DFT results

IrPtSe₄ (No. 10) / r2SCAN+rVV10 / DOS(E_F): 0.25 per eV per atom
Ga₅Co₃Y₂ (No. 72) / r2SCAN / net magnetization: 0.08 μB per atom
Hf3Zr2Rh3 (Immm) / r2SCAN / worst-axis ρ_0λ: 31.3 ×10⁻¹⁶ Ω m²
BaLiP (No. 187) / PBEsol / mean atomic volume: 24.4 Å3/atom
ZnPd₃ (No. 139) / r2SCAN / Re(ε) at 633 nm: -11 / ε″(633 nm): 20
Ca₇Sr₅ (No. 25) / r2SCAN / mean atoms-in-molecules (AIM) basin volume for Sr: 40.0 Å³ / mean atoms-in-molecules (AIM) basin volume for Ca: 53.7 Å³
Al₄PdIr₂La (No. 166), (101̄0) slab, 3.7 Å thick layer / r2SCAN+SOC / vacuum work function: 3.77 eV
Cu₃YS₃ (No. 162) / r2SCAN / α_e: 0.939 / polaron binding energy for electrons: 32 meV / polaron effective mass m*_p (electron): 1.0 mₑ / hole Fröhlich parameter α_h: 0.742 / E_b (hole polaron): 25 meV / polaron-renormalised hole mass: 0.72 mₑ
TiNb₂O₇ (titanium niobium oxide) (No. 8) / r2SCAN / mean optical dielectric constant: 5.14
Mg₂BaSi₂ (No. 11) / r2SCAN / Im ε_inter at ħω = 0.5 eV: 23 / Im ε_inter at ħω = 0.75 eV: 9.3 / Im ε_inter at ħω = 1 eV: 7.5 / Im ε_inter at ħω = 1.25 eV: 6.8 / Im ε_inter at ħω = 1.5 eV: 8.3 / Im ε_inter at ħω = 2 eV: 16
CaCu3Zn2 (Cmcm) / r2SCAN / Ca 3d projected DOS at the Fermi level (states/eV per Ca atom): 0.55 / Cu 3d projected DOS at the Fermi level (states/eV per Cu atom): 0.081 / Zn 3d projected DOS at the Fermi level (states/eV per Zn atom): 0.010
RhSeF (P3m1), holes / r2SCAN + spin-orbit coupling (remark: The undoped crystal's own electrons and holes change the coefficient by 10 μV/K or more up to 10¹⁸ per cm³ at 900 K, and the second set's often at heavier doping and lower temperature too. Those values hang on the gap, and on giving electrons and holes the same relaxation time. r2SCAN usually makes a gap too narrow. HSE06 gives these bands a gap of 1.67 eV) / maximum power factor divided by relaxation time at 300 K: 4.1 ×10¹⁰ W/(m K² s) / maximum power factor divided by relaxation time at 600 K: 11 ×10¹⁰ W/(m K² s) / maximum power factor divided by relaxation time at 900 K: 21 ×10¹⁰ W/(m K² s)
KC₆ (No. 191), spin-orbit: if heavy / anisotropic Eliashberg theory in r2SCAN / T_c (anisotropic Eliashberg, r2SCAN, any SOC correction included): 8.6 K
Al₂InSbAs₂ (No. 71) / RPA@r2SCAN (remark: doubtful: it includes the strain energy of another functional's geometry) / ΔE_f: -0.13 eV per atom
Sn₂Zn₂Sb₃As (No. 5) / Boltzmann equation in r2SCAN+rVV10 / proportion of κ_lat due to interband phonon tunnelling at 300 K (r2SCAN with vdW interactions): 1.00 % / κ_L anisotropy (max/min) at 300 K from the r²SCAN phonon BTE: 1.02 / minimum over directions of the lattice thermal conductivity κ_l at 300 K from r2SCAN Boltzmann transport: 10.87 W/(m K) / mean relative phonon linewidth at 300 K (dispersion-corrected r2SCAN): 1.1 % / mean κ_lat at T = 300 K obtained by solving the phonon Boltzmann equation with r2SCAN force constants: 10.97 W/(m K)
CeCa₃Na₂Se₆ (No. 12) / r2SCAN+rVV10 / n-type DOS effective mass: 36 mₑ / conduction-band effective DOS at 300 K: 5.4e+21 cm^-3 / energy difference between the first and second conduction bands: 0.13 eV / hole effective mass: 2.0 mₑ / m*_DOS,h: 3.0 mₑ / effective density of states in the valence band at 300 K: 1.3e+20 cm^-3